Simulation summary

formula	space group	method	density of states effective mass for electrons [m₀]	conduction-band effective DOS at 300 K [per cm³]	spacing of the two lowest CBs [eV]	effective mass of a hole (m*_h) [m₀]	hole DOS mass m_dh [m₀]	effective density of states at the valence band edge at 300 K [per cm³]
SnSi2S6	C2/c	r²SCAN	1.6	5e+19	0.36	1.3	1.8	6.1e+19